Computed values

TaO2 (space group Pbca) (at 300 K) was studied in DFT (r2SCAN), where its 50% quantile of the κ$_{L}$-weighted phonon frequency distribution for a 100 nm grain size equals 87 cm⁻¹ and its 90% quantile of the κ$_{L}$-weighted phonon frequency distribution for a 100 nm grain size equals 291 cm⁻¹.
Sr3TeSe2 (space group P-3m1) (at 300 K) was studied in r²SCAN+rVV10, where its 50% quantile of the κ$_{L}$-weighted phonon frequency distribution for a 100 nm grain size equals 77 cm⁻¹ and its 90% quantile of the κ$_{L}$-weighted phonon frequency distribution for a 100 nm grain size equals 122 cm⁻¹.
Within DFT (r2SCAN), ScTaSi₂O₈ (space group #119) (at 600 K) is found to have a 50% quantile of the κ$_{L}$-weighted phonon frequency distribution for a 100 nm grain size of 114 cm⁻¹ and a 90% quantile of the κ$_{L}$-weighted phonon frequency distribution for a 100 nm grain size of 399 cm⁻¹.
Within r²SCAN+U, spiroffite-type Co$_{2}$Te$_{3}$O$_{8}$ (at 300 K) is found to have a 50% quantile of the κ$_{L}$-weighted phonon frequency distribution for a 100 nm grain size of 50 cm⁻¹ and a 90% quantile of the κ$_{L}$-weighted phonon frequency distribution for a 100 nm grain size of 236 cm⁻¹.
Within DFT (r2SCAN), BaZr$_{2}$O$_{5}$ (space group C2/m) (at 300 K) is found to have a 50% quantile of the κ$_{L}$-weighted phonon frequency distribution for a 100 nm grain size of 109 cm⁻¹ and a 90% quantile of the κ$_{L}$-weighted phonon frequency distribution for a 100 nm grain size of 457 cm⁻¹.
Mg$_{3}$BiSb (space group P3m1) (at 300 K) was studied in r²SCAN+rVV10, where its 50% quantile of the κ$_{L}$-weighted phonon frequency distribution for a 100 nm grain size equals 45 cm⁻¹ and its 90% quantile of the κ$_{L}$-weighted phonon frequency distribution for a 100 nm grain size equals 189 cm⁻¹.
Within DFT (r2SCAN), Ba$_{6}$PtRu$_{2}$O$_{12}$Cl$_{2}$ (space group P$\bar{3}$m1) (at 300 K) is found to have a 50% quantile of the κ$_{L}$-weighted phonon frequency distribution for a 100 nm grain size of 50 cm⁻¹ and a 90% quantile of the κ$_{L}$-weighted phonon frequency distribution for a 100 nm grain size of 377 cm⁻¹.
MgGaAlTe$_{2}$Se$_{2}$ (space group C2) (at 600 K) was studied in r²SCAN+rVV10, where its 50% quantile of the κ$_{L}$-weighted phonon frequency distribution for a 100 nm grain size equals 42 cm⁻¹ and its 90% quantile of the κ$_{L}$-weighted phonon frequency distribution for a 100 nm grain size equals 90 cm⁻¹.
Within r²SCAN+rVV10, SrCaMgSbAs (space group Cmc2$_{1}$) (at 300 K) is found to have a 50% quantile of the κ$_{L}$-weighted phonon frequency distribution for a 100 nm grain size of 55 cm⁻¹ and a 90% quantile of the κ$_{L}$-weighted phonon frequency distribution for a 100 nm grain size of 131 cm⁻¹.
Within DFT (r2SCAN), LiInW2O8 (space group C2/c) (at 600 K) is found to have a 50% quantile of the κ$_{L}$-weighted phonon frequency distribution for a 100 nm grain size of 64 cm⁻¹ and a 90% quantile of the κ$_{L}$-weighted phonon frequency distribution for a 100 nm grain size of 686 cm⁻¹.
Zn2In2S5 (space group P63mc) (at 300 K) was studied in r²SCAN+rVV10, where its 50% quantile of the κ$_{L}$-weighted phonon frequency distribution for a 100 nm grain size equals 65 cm⁻¹ and its 90% quantile of the κ$_{L}$-weighted phonon frequency distribution for a 100 nm grain size equals 116 cm⁻¹.
Within r²SCAN+rVV10, BaIn$_{2}$Te$_{4}$ (space group Cccm) (at 600 K) is found to have a 50% quantile of the κ$_{L}$-weighted phonon frequency distribution for a 100 nm grain size of 30 cm⁻¹ and a 90% quantile of the κ$_{L}$-weighted phonon frequency distribution for a 100 nm grain size of 77 cm⁻¹.